When Y3RhPt2ZnIn2 [Amm2] is calculated with r²SCAN, the g(EF) is 0.68 per eV per atom. When ScMoAl [Amm2] is calculated with r²SCAN, the g(EF) is 0.70 per eV per atom. We ran r²SCAN on YCu4Au [F-43m, #216] and found that its g(EF) is 0.55 per eV per atom. We ran r²SCAN on YMg7Ag5 [Imm2, #44] and found that its g(EF) is 0.48 per eV per atom. We ran r²SCAN on Hf3NiPd3As4 [Pm] and found that its g(EF) is 0.078 per eV per atom. When Hf3Zr3GeSb2 [P-62m, #189] is calculated with r²SCAN, the g(EF) is 0.33 per eV per atom. We ran r2SCAN+rVV10 on Ca3Pd2Bi3 [Cmcm, #63] and found that its g(EF) is 0.31 per eV per atom. We ran r²SCAN on Ti11Ir4Zn9 [Cmmm, #65] and found that its g(EF) is 0.44 per eV per atom. We ran r²SCAN on YZrZn3 [Cmcm, #63] and found that its g(EF) is 0.77 per eV per atom. We ran r²SCAN on MnInCr4S8 [F-43m, #216] and found that its g(EF) is 0.34 per eV per atom. We ran r²SCAN on Sr2Pt2Zn [C2/c, #15] and found that its g(EF) is 0.34 per eV per atom. When Ca6SnGe2 [Immm] is calculated with r²SCAN, the g(EF) is 0.20 per eV per atom.